Y2Mn2Ga2Ge [C2/m] | r²SCAN | formation energy -0.26 eV per atom
cubic strontium difluoride | MACE-MPA-0 (a learned potential that was trained on PBE), at its own relaxed structure and not DFT's | formation energy -3.92 eV per atom; vs measured: formation enthalpy = -1217 kJ/mol (fluorite)